Calculated properties

compound & symmetry & functional & result \\
\hline
La$_{3}$LiS$_{7}$Sn & No. 173 & r2SCAN with spin–orbit coupling & spin-orbit splitting energy Δ$_{0}$ of the valence band 0.14 eV; VB spin splitting 0.00 meV; spin-splitting parameter α of the valence band 0.07 eV Å; magnitude of the conduction-band spin splitting 5 meV \\
BiI$_{3}$Sr$_{3}$ & No. 221 & r2SCAN with spin–orbit coupling & spin-orbit splitting energy Δ$_{0}$ of the valence band 1.61 eV; VB spin splitting 0.00 meV; spin-splitting parameter α of the valence band 0.00 eV Å; magnitude of the conduction-band spin splitting 0.00 meV; CB spin-splitting coefficient α 0.00 eV Å \\
CaLaPTe & R3m & r2SCAN with spin–orbit coupling & spin-orbit splitting energy Δ$_{0}$ of the valence band 0.44 eV; VB spin splitting 0.00 meV; magnitude of the conduction-band spin splitting 0.00 meV; CB spin-splitting coefficient α 0.15 eV Å \\
ordered Mg$_{0.25}$Hg$_{0.75}$Se & No. 215 & r2SCAN with spin–orbit coupling & spin-orbit splitting energy Δ$_{0}$ of the valence band 0.27 eV; VB spin splitting 11 meV; magnitude of the conduction-band spin splitting 0.00 meV \\
pyrochlore La2Ti2O7 & Fd-3m & r2SCAN with spin–orbit coupling & spin-orbit splitting energy Δ$_{0}$ of the valence band 0.031 eV; VB spin splitting 0.00 meV; spin-splitting parameter α of the valence band 0.00 eV Å; magnitude of the conduction-band spin splitting 0.00 meV; CB spin-splitting coefficient α 0.00 eV Å \\
AsMgPSn & No. 24 & r2SCAN with spin–orbit coupling & spin-orbit splitting energy Δ$_{0}$ of the valence band 0.19 eV; VB spin splitting 1 meV; spin-splitting parameter α of the valence band 0.09 eV Å; magnitude of the conduction-band spin splitting 0.00 meV \\
defect stannite zinc gallium selenide & No. 121 & r2SCAN with spin–orbit coupling & spin-orbit splitting energy Δ$_{0}$ of the valence band 0.38 eV; VB spin splitting 0.00 meV; magnitude of the conduction-band spin splitting 0.00 meV; CB spin-splitting coefficient α 0.09 eV Å \\
AsRhZr & No. 216 & r2SCAN with spin–orbit coupling & spin-orbit splitting energy Δ$_{0}$ of the valence band 0.16 eV; VB spin splitting 0.00 meV; magnitude of the conduction-band spin splitting 0.00 meV \\